tetragonal CsPdSn₄ in I4/mcm, no. 140 | r²SCAN | unit cell volume (Z = 4) 797.5 Å³
orthorhombic Si₄GeSn₃ in Amm2, no. 38 | r²SCAN | unit cell volume (16 atoms) 409.1 Å³ | volume per atom 25.57 Å³